Computed values

DFT-r2SCAN predicts that ordered Hf0.5Ti0.5NiCuGa [P-4m2, #115] has a number of electrons in occupied 5d states per Hf atom of 3.3, a normalized first moment of the occupied Hf 5d projected density of states about EF of -2.91 eV, a number of electrons in occupied 3d states per Ti atom of 3.0, a normalized first moment of the occupied Ti 3d projected density of states about EF of -2.19 eV, a number of electrons in occupied 3d states per Ni atom of 8.8 and a normalized first moment of the occupied Ni 3d projected density of states about EF of -2.09 eV.